Computed values

aluminum (No. 223)
functional: TPSS
unit-cell volume (8 atoms): 132.4 Å³

VWZr2C4 (No. 160)
functional: PET-OMAD-S (machine-learned potential)
unit-cell volume (hexagonal axes, Z = 3): 263.3 Å³
volume per atom: 10.97 Å³

InCsBr3 (No. 14)
functional: r²SCAN+rVV10
unit-cell volume: 809.2 Å³
number of atoms in the cell: 20

B2 nickel monoaluminide
functional: SCAN
unit-cell volume: 23.06 Å³
number of atoms in the cell: 2

AlInO3 (No. 167)
functional: PET-OMat-S (machine-learned potential)
unit-cell volume (hexagonal axes): 308.8 Å³
number of formula units Z: 6

B1 indium(III) nitride
functional: PBE
unit-cell volume (8 atoms): 104.3 Å³

AlB5P6 (P-6m2)
functional: PBE+D3(BJ)
unit-cell volume (Z = 1): 203.7 Å³
volume per atom: 16.98 Å³

Au4PtNiCd6 (No. 139)
functional: r2SCAN
unit-cell volume (Z = 2): 430.4 Å³
volume per atom: 17.93 Å³

HfAlCrN3 (No. 107)
functional: MACE-MPA-0 (machine-learned potential)
unit-cell volume: 119.0 Å³
number of formula units Z: 2

InPtSc (No. 189)
functional: PBEsol
unit-cell volume: 170.6 Å³
number of formula units Z: 3
volume per atom: 18.95 Å³

Sn2SiO6 (No. 182)
functional: r²SCAN+rVV10
unit-cell volume (18 atoms): 191.0 Å³

AlGa2YN4 (No. 119)
functional: r2SCAN
unit-cell volume: 172.8 Å³
number of atoms in the cell: 16

ScLaMgO4 (No. 107)
functional: PBEsol
unit-cell volume: 169.5 Å³
number of formula units Z: 2
volume per atom: 12.11 Å³

CsAgTe (P4/nmm)
functional: r²SCAN+rVV10
unit-cell volume: 208.0 Å³
number of formula units Z: 2
volume per atom: 34.66 Å³

Tm2S3 (Ia-3)
functional: LDA
unit-cell volume (Z = 16): 1835 Å³

InSc6GaN8 (No. 12)
functional: PBEsol
unit-cell volume: 358.4 Å³
number of formula units Z: 2

lithium metaaluminate (No. 194)
functional: PET-MAD-S 1.6+D3(BJ) (machine-learned potential)
unit-cell volume: 76.50 Å³
number of atoms in the cell: 8

LuGaB2O6 (No. 148)
functional: r2SCAN
unit-cell volume (hexagonal axes): 297.3 Å³
number of atoms in the cell: 30

CdPbTe2 (No. 74)
functional: PET-MAD-S 1.6 (machine-learned potential)
unit-cell volume (Z = 8): 1012 Å³
volume per atom: 31.61 Å³

La6CO2N2 (No. 12)
functional: r2SCAN
unit-cell volume (22 atoms): 443.5 Å³

R-31 (No. 4)
functional: r²SCAN+D3(BJ)
remark: doubtful: two programs disagree under rVV10
unit-cell volume: 129.9 Å³
number of atoms in the cell: 10

Bi6Te5Se (No. 156)
functional: GFN1-xTB (tight binding)
unit-cell volume (12 atoms): 361.0 Å³

Sc6SnSiO2 (Fm-3m)
functional: HSE12s
unit-cell volume (40 atoms): 664.2 Å³
volume per atom: 16.61 Å³

Ni3CoZr2Ge3 (No. 38)
functional: HSE06
unit-cell volume: 253.0 Å³
number of atoms in the cell: 18

GaMo2C (No. 160)
functional: SCAN+rVV10
unit-cell volume (hexagonal axes, Z = 3): 155.7 Å³

scandium(III) oxide (No. 164)
functional: r2SCAN
unit-cell volume (5 atoms): 55.41 Å³

AlGa4BSb6 (No. 8)
functional: MACE-MPA-0 (machine-learned potential)
unit-cell volume: 665.8 Å³
number of formula units Z: 2

ordered Zr0.25Ti0.75S2 (No. 65)
functional: GFN1-xTB (tight binding)
remark: doubtful: it relaxed to a cell whose proportions differ from the given one's by over 8%
unit-cell volume (24 atoms): 460.8 Å³

BiMg14LiO16 (No. 123)
functional: PBEsol
unit-cell volume: 318.0 Å³
number of formula units Z: 1

Rh6Hf2C (No. 225)
functional: r2SCAN
unit-cell volume (Z = 4): 506.1 Å³

Ga5CoNp (No. 123)
functional: PBEsol
unit-cell volume: 115.8 Å³
number of formula units Z: 1

BiLa2 (No. 139)
functional: r2SCAN
unit-cell volume (12 atoms): 412.6 Å³